Task: estimate the DFT (r2SCAN) result for ZnRb2F6 (#225).
Answer: D_calc 3.83 g/cc and cohesive energy 3.17 eV atom⁻¹

Q: What does DFT (r2SCAN) give for thallium bismuth ditelluride (#166)?
A: The D_calc is 7.78 g/cc, the E_hull (compound itself excluded from the hull) is -40 meV atom⁻¹ and the cohesive energy is 2.58 eV atom⁻¹.
Experimentally, it has a density of 8.06 g/cm³.

Task: estimate the DFT (r2SCAN) result for BeB2Se4 (#82).
Answer: D_calc 4.82 g/cc, E_hull (compound itself excluded from the hull) 55 meV atom⁻¹ and cohesive energy 4.12 eV atom⁻¹

Task: estimate the DFT (r2SCAN) result for V2CrSe3 (#193).
Answer: D_calc 5.84 g/cc, cohesive energy 4.32 eV atom⁻¹ and DOS at the Fermi level 0.20 per eV per atom

Q: What does DFT (PBE) give for silicon diphosphate (#176)?
A: The D_calc is 2.79 g/cc and the cohesive energy is 5.61 eV atom⁻¹.
Experimentally, SiP2O7 (AIII, monoclinic, P21/c) has a density of 3.046 g/cm³ (single crystal, X-ray density, X-ray diffraction).

Task: estimate the r²SCAN+U+rVV10 result for Rb2NiMnCl6 (P4/mmm).
Answer: D_calc 3.46 g/cc and E_hull (compound itself excluded from the hull) 19 meV atom⁻¹

Task: estimate the r²SCAN+rVV10 result for TlFr4IBr4 (#63).
Answer: D_calc 6.32 g/cc and E_hull (compound itself excluded from the hull) 13 meV atom⁻¹

Task: estimate the DFT (PBE) result for CdMg2La (#225).
Answer: D_calc 4.92 g/cc, E_hull (compound itself excluded from the hull) 52 meV atom⁻¹, cohesive energy 2.18 eV atom⁻¹ and DOS at the Fermi level 0.48 per eV per atom

Task: estimate the r²SCAN+rVV10 result for sodium trichloride (#62).
Answer: D_calc 2.07 g/cc and cohesive energy 2.40 eV atom⁻¹

Q: What does DFT (r2SCAN) give for BaAg2C4N4 (#139)?
A: The D_calc is 3.42 g/cc, the E_hull (compound itself excluded from the hull) is 313 meV atom⁻¹ and the cohesive energy is 5.25 eV atom⁻¹.

Task: estimate the DFT (r2SCAN) result for tribasic sodium phosphate (#31).
Answer: D_calc 2.51 g/cc, E_hull (compound itself excluded from the hull) 13 meV atom⁻¹ and cohesive energy 4.60 eV atom⁻¹
When Na3PO4 (P-421c) is measured, the cohesive energy is 3550.7 kJ/mol (298 K).

Task: estimate the DFT (r2SCAN) result for AcHO (#215).
Answer: D_calc 7.57 g/cc, E_hull (compound itself excluded from the hull) 8 meV atom⁻¹ and cohesive energy 5.25 eV atom⁻¹

Q: What does r²SCAN+rVV10 give for ZrHg2 (I4/mmm)?
A: The D_calc is 13.00 g/cc, the cohesive energy is 2.69 eV atom⁻¹ and the DOS at the Fermi level is 0.532 per eV per atom.

Q: What does DFT (r2SCAN) give for CdHgLa (#191)?
A: The D_calc is 9.35 g/cc, the E_hull (compound itself excluded from the hull) is 5 meV atom⁻¹, the cohesive energy is 2.32 eV atom⁻¹ and the DOS at the Fermi level is 0.73 per eV per atom.

Q: What does DFT (r2SCAN) give for scandium monoselenide (#187)?
A: The D_calc is 4.96 g/cc, the cohesive energy is 5.05 eV atom⁻¹ and the DOS at the Fermi level is 0.279 per eV per atom.

Task: estimate the DFT (r2SCAN) result for BaNiVS3 (Cmcm).
Answer: D_calc 4.76 g/cc, E_hull (compound itself excluded from the hull) 29 meV atom⁻¹, cohesive energy 4.78 eV atom⁻¹ and DOS at the Fermi level 0.40 per eV per atom

Task: estimate the r²SCAN+rVV10 result for ordered Hg0.5Cd0.5Se (#115).
Answer: D_calc 6.81 g/cc, E_hull (compound itself excluded from the hull) 17 meV atom⁻¹ and cohesive energy 2.34 eV atom⁻¹

Task: estimate the DFT (r2SCAN) result for Zn2Be3Ni7 (#123).
Answer: D_calc 7.94 g/cc, E_hull (compound itself excluded from the hull) 26 meV atom⁻¹, cohesive energy 4.20 eV atom⁻¹ and DOS at the Fermi level 0.45 per eV per atom

Q: What does DFT (r2SCAN) give for α-trilithium antimonide?
A: The D_calc is 3.00 g/cc, the E_hull (compound itself excluded from the hull) is -84 meV atom⁻¹ and the cohesive energy is 2.56 eV atom⁻¹.
Measurements on it find a density of 2.96 g/cm³ (hexagonal, calculated density).

Task: estimate the DFT (r2SCAN) result for LuZr2Pt2 (P42/mnm).
Answer: D_calc 12.16 g/cc, cohesive energy 6.38 eV atom⁻¹ and DOS at the Fermi level 0.91 per eV per atom

Task: estimate the DFT (r2SCAN) result for Cd2Mn3O8 (C2/m).
Answer: D_calc 5.90 g/cc, E_hull (compound itself excluded from the hull) -40 meV atom⁻¹ and cohesive energy 4.51 eV atom⁻¹

Q: What does DFT (PBEsol) give for RbCs2I3 (#164)?
A: The D_calc is 4.546 g/cc, the mean nearest-neighbour distance is 3.843 angstrom, the a-axis lattice constant is 6.313 angstrom, the unit-cell edge length c is 7.747 angstrom, the mean Cs–neighbor distance (8 nearest neighbors) is 3.874 angstrom and the mean Rb–neighbor distance (8 nearest neighbors) is 3.857 angstrom.

Q: What does DFT (r2SCAN) give for U2Ge3Si3 (Pmmm)?
A: The D_calc is 9.18 g/cc, the E_hull (compound itself excluded from the hull) is 35 meV atom⁻¹, the cohesive energy is 4.85 eV atom⁻¹ and the DOS at the Fermi level is 0.60 per eV per atom.

Task: estimate the DFT (PBE) result for zinc chromate(VI) (#63).
Answer: D_calc 3.99 g/cc, E_hull (compound itself excluded from the hull) -12 meV atom⁻¹ and cohesive energy 4.61 eV atom⁻¹